DFT results

| compound | space group | method | remark | result |
|---|---|---|---|---|
| LaPt2Al3 | C2/m, #12 | r2SCAN | - | R at λ = 450 nm 43 %; R at λ = 550 nm 49 %; R at λ = 633 nm 61 %; R at λ = 650 nm 62 % |
| Y2InS | R-3m, #166 | HSE06 | - | calculated band-gap energy 0.0 eV |
| Ta3W | Cm, #8 | r2SCAN | - | C44 66.7 GPa; C55 65.8 GPa; C66 69.7 GPa; C15 0.2 GPa; C25 0.8 GPa; C35 0.2 GPa |
| La2In5Ga | Amm2, #38 | r2SCAN | metallic, and in good metals electrons carry most of the heat | bulk-to-shear modulus ratio 1.94; speed of sound (longitudinal) 3.64 km/s; speed of sound (transverse waves) 2.02 km/s; average sound velocity 2.25 km/s; Debye temp. 225 K; lower limit of lattice thermal conductivity 0.48 W/m-K |